DFT results

crystal  space group  theory  remark  result
MnFe$_3$BTe$_2$Cl$_2$  P3m1, No. 156  r2SCAN meta-GGA  the magnetic order is undecided  largest atomic moment 4.47 μB; magnetisation 0.10 T; size of the spin polarisation at Fermi level 7 %; lead of parallel spins over the best other order -1 meV per magnetic atom
Ba$_9$Ca$_{17}$PdO$_{27}$  P3m1, No. 156  r²SCAN0  the magnetic order is undecided  largest atomic moment 1.37 μB; magnetisation 0.03 T